Calculated properties

Formula; Symmetry; Case; Theory; Remark; γ_surf [J m-2]
L12 ScIr3; Pm-3m; (110) surface, ending in half a plane of Ir over ScIr; r²SCAN; -; 2.48
YGe; Pnma; (100) facet, 15.8-Å-thick slab; r2SCAN+rVV10; doubtful: it includes the strain energy of another functional's geometry; 1.80
ZrNb₂C₃; I4/mmm; (001) facet; r²SCAN; -; 1.63
PdAu3Cu2In3; P-62m; (10-10) surface, 6.6 Å film; BLYP; doubtful: it includes the strain energy of another functional's geometry; 0.44